Calculated properties

- orthorhombic AgPdIn2Bi2 intermetallic (space group F222): rev-vdW-DF2 unit-cell volume (24 atoms) 568.9 Å³
- phenacite-type Ge3N4: r²SCAN volume of the unit cell 172.6 Å³, number of formula units Z 2
- tetragonal titanium telluride Ti5Te4 (space group I4/m): GGA-PBEsol conventional cell volume (18 atoms) 371.6 Å³
- monoclinic beryllium manganese oxide Be2MnO3 (space group Cc): r2SCAN+U unit-cell volume 205.9 Å³, number of atoms in the cell 24
- tetragonal calcium magnesium silicide Ca5Mg4Si4 (space group I4/m): r²SCAN volume of the conventional unit cell (26 atoms) 628.2 Å³
- scheelite-type BaWO4: PBEsol, at 300 K with vibrations, on the crystal relaxed again in that unit-cell volume 399.8 Å³, number of formula units Z 4, volume per atom 16.66 Å³
- hexagonal Nb4WC2N3 (space group P-6m2): rSCAN unit cell volume 110.1 Å³, number of formula units Z 1
- orthorhombic scandium hafnium platinum germanide ScHfPt4Ge2 (space group Amm2): r²SCAN unit-cell volume 266.4 Å³, number of formula units Z 2, volume per atom 16.65 Å³
- hexagonal aluminum phosphide AlP (space group P63/mmc): LDA unit cell volume (4 atoms) 95.42 Å³
- monoclinic Zn4SiGe3O12 (space group Cm): HSE06 cell volume (40 atoms) 555.3 Å³
- rhombohedral silver iron cobalt oxide AgFeCo4O8 (space group R3m): PBE+U unit cell volume (hexagonal axes) 439.3 Å³, number of atoms in the cell 42, volume per atom 10.46 Å³
- cubic NbC: MS-B86bl unit-cell volume (8 atoms) 89.51 Å³
- orthorhombic TiMo3 intermetallic (space group Immm): EAM (force field) volume of the conventional unit cell (8 atoms) 128.0 Å³
- VGe2Bi (space group R3m): rev-vdW-DF2 cell volume V (hexagonal axes) 259.5 Å³, number of atoms in the cell 12, volume per atom 21.63 Å³
- orthorhombic titanium oxide TiO2 (space group C2221): rigid-ion Morse (force field) unit cell volume (24 atoms) 558.6 Å³
- KLaBe3O5 (space group P3): r2SCAN+rVV10 conventional cell volume (10 atoms) 122.9 Å³, volume per atom 12.29 Å³
- CaZnGa2Si (space group Imm2): r²SCAN unit cell volume 188.9 Å³, number of atoms in the cell 10, volume per atom 18.89 Å³
- cubic tungsten sulfide WS3 (space group Pm-3m): LDA unit cell volume (4 atoms) 97.94 Å³
- monoclinic magnesium zinc oxide MgZnO2 (space group C2/m): rigid-ion Morse (force field) volume of the conventional unit cell 148.6 Å³, number of formula units Z 4, volume per atom 9.287 Å³
- orthorhombic Nb11Cu intermetallic (space group Immm): r2SCAN+rVV10 cell volume V (24 atoms) 417.2 Å³
- tetragonal Ba4MnOS4 (space group P4/nmm): r²SCAN cell volume 557.6 Å³, number of formula units Z 2
- rhombohedral lithium bismuth oxide LiBiO3 (space group R-3c): SevenNet-0+D3(BJ) (machine-learned potential) volume of the conventional unit cell (hexagonal axes) 370.0 Å³, number of formula units Z 6, volume per atom 12.33 Å³
- hexagonal La5Sn3 intermetallic (space group P63/mcm): PET-MAD-S 1.6 (machine-learned potential) cell volume 550.7 Å³, number of atoms in the cell 16
- tetragonal Ti2MoCo intermetallic (space group P4/mmm): MACE-MPA-0 (machine-learned potential) volume of the conventional unit cell 57.89 Å³, number of formula units Z 1, volume per atom 14.47 Å³
- tetragonal Ni4MnC2P (space group I4/mcm): GGA-PBE unit cell volume (Z = 4) 308.5 Å³
- SrCu2 (space group I41/amd): r²SCAN unit-cell volume (12 atoms) 263.9 Å³
- VPd2Cu (space group P4/mmm): GGA-PBEsol cell volume 53.30 Å³, number of formula units Z 1
- monoclinic barium tungsten nitride Ba2W2N5 (space group P21/c): r²SCAN cell volume (36 atoms) 745.9 Å³
- trigonal NaLi3(SO4)2 (space group P3): r²SCAN volume of the conventional unit cell 462.4 Å³, number of atoms in the cell 42
- NaPrCu2F8 (space group I422): r²SCAN conventional cell volume (24 atoms) 313.9 Å³, volume per atom 13.08 Å³
- RePd2PtO6 (space group Cmmm): OFR2 unit-cell volume 225.4 Å³, number of atoms in the cell 20
- LaYO3 (space group P63/mmc): HSE06 cell volume V (10 atoms) 166.0 Å³